Computed values

AgGaTe2 in I-42d was studied in DFT-HSE06, where its least vertical distance from the electrons' band to the next, near its edge, in HSE06, up to 5 eV equals 1.30 eV and its greater of the two carriers' density-of-states masses in HSE06 equals 0.339 mₑ.